Calculated properties

Within MACE-MPA-0 (machine-learned potential), cadmium(II) selenide (CdSe) (Fm$\bar{3}$m) is found to have a ΔE relative to the WZ phase of 151.2 meV/atom.